Simulation summary

Calculations on MnNi (P4/nmm) with DFT (r2SCAN) yield a unit-cell volume of 48.52 Å³, a number of formula units Z of 2 and a volume per atom of 12.13 Å³.
With r2SCAN+rVV10, we obtain for HgCdOSe (Pca21) a volume of the conventional unit cell (16 atoms) of 336.0 Å³ and a volume per atom of 21.00 Å³.